| Crystal | Symmetry | Case | Functional | Remark | Result |
|---|---|---|---|---|---|
| Sr2RhTaO6 | #87 | native O interstitial (O_i), Δμ at the growth limit of lowest defect ΔHf | r2SCAN with HSE06 band edges | further charges may be stable | E_form at the VBM (q = 0) 2.73 eV; E_form at the VBM (q = -1) 4.33 eV; E_form at the VBM (q = -2) 6.05 eV |
| Y2Mo4O15 | #14 | substitutional Cl on the O site (ClO), 4e site at (0.28, 0.65, 0.08), most favorable growth conditions for the defect | r2SCAN with HSE06 band edges | further charges may be stable | E_form at the VBM (q = +1) -1.57 eV; E_form at the VBM (q = 0) 1.95 eV |
| Tb3CuSnS7 | #173 | Sn vacancy (VSn), Δμ at the growth limit of lowest defect ΔHf | r2SCAN with HSE06 band edges | - | E_form at the VBM (q = +2) 1.49 eV; E_form at the VBM (q = 0) 3.00 eV; E_form at the VBM (q = -2) 5.54 eV; E_form at the VBM (q = -4) 9.04 eV |
| Tl2GeSe3 | #2 | substitutional Mn on the Ge site (MnGe), Δμ at the growth limit of lowest defect ΔHf | r2SCAN+rVV10 with HSE06 band edges | - | E_form at the VBM (q = -1) 1.35 eV; E_form at the VBM (q = -2) 2.06 eV |
| Ca3Si8P14 | #14 | Ca vacancy (VCa), 4e site at (0.33, 0.15, 0.83), most favorable growth conditions for the defect | r2SCAN with HSE06 band edges | further charges may be stable | E_form at the VBM (q = 0) 2.22 eV; E_form at the VBM (q = -1) 2.33 eV; E_form at the VBM (q = -2) 2.85 eV |
| K2NiF4-type Ca2SiO4 | #139 | substitutional Cl on the O site (ClO), 4e site at (0, 0, 0.16), most favorable growth conditions for the defect | r2SCAN with HSE06 band edges | further charges may be stable | E_form at the VBM (q = 0) 5.36 eV |
| ordered Mg0.75Zn0.25Te | #215 | substitutional Ho on the Zn site (HoZn), Δμ at the growth limit of lowest defect ΔHf | r2SCAN+rVV10 with HSE06 band edges | - | E_form at the VBM (q = +1) -0.40 eV; E_form at the VBM (q = 0) 2.30 eV; E_form at the VBM (q = -1) 5.17 eV |
| ilmenite-type ZnSnO3 | R-3 | interstitial O, in the growth that favours it most | r2SCAN with HSE06 band edges | - | E_form at the VBM (q = +1) 2.14 eV; E_form at the VBM (q = 0) 3.36 eV; E_form at the VBM (q = -1) 6.59 eV; E_form at the VBM (q = -2) 9.18 eV |